CsCl-type LaIn (space group Pm-3m), (110) facet, terminated by LaIn over LaIn / r²SCAN / azimuthally averaged tensile surface stress 1.9 N/m
PdAsSe (space group P213), (110) surface, ending in Se over Pd2AsSe / r²SCAN / azimuthally averaged tensile surface stress 0.9 N/m
Ce3B2N4 (space group Immm), (011) facet, terminated by half a layer of Ce over N / r²SCAN / azimuthally averaged tensile surface stress 0.2 N/m
half-Heusler TiPtGe (space group F-43m), (100) facet, terminated by half a layer of Pt over TiGe / r²SCAN / azimuthally averaged tensile surface stress 2.4 N/m
CoS2 (space group Pa-3), (110) surface, ending in S over Co2S2 / r²SCAN / azimuthally averaged tensile surface stress 2.2 N/m
VRhZn (space group P4/nmm), (101) facet, terminated by VZn over 2 Rh / r²SCAN / azimuthally averaged tensile surface stress 3.1 N/m
YBO2Te (space group Cmc2_1), (100) facet, terminated by YBO2Te over YBO2Te / r²SCAN / azimuthally averaged tensile surface stress 0.4 N/m
CuAsO3 (space group R-3), (0001) facet, terminated by Cu over 3 O / r²SCAN / azimuthally averaged tensile surface stress -1.0 N/m
LaPtGa (space group Pnma), (001) surface, ending in La over Pt / r²SCAN / azimuthally averaged tensile surface stress 2.4 N/m
FePt5 (space group Cmmm), (010) surface, ending in 2 Pt over FePt / r²SCAN / azimuthally averaged tensile surface stress 2.5 N/m
stannite Cu2HgSnSe4, (101) facet, terminated by half a layer of Hg over Se / r²SCAN / azimuthally averaged tensile surface stress -0.1 N/m
BaCu5AgP2 (space group P4/mmm), (001) facet, terminated by half a layer of Ba over P / r²SCAN / azimuthally averaged tensile surface stress -0.8 N/m
NbSiSb (space group P4/nmm), (100) surface, ending in half a plane of NbSiSb over NbSiSb / r²SCAN / azimuthally averaged tensile surface stress 1.3 N/m
C15 TaCo2, (100) facet, terminated by half a layer of Ta over 2 Co / r²SCAN / azimuthally averaged tensile surface stress 2.4 N/m
CsOH·3H2O (space group P2_1/c), (001) facet, terminated by H over H / r²SCAN+rVV10 / azimuthally averaged tensile surface stress 0.4 N/m
SrAu2 (space group Imma), (011) facet, terminated by Au over SrAu / r²SCAN / azimuthally averaged tensile surface stress 0.3 N/m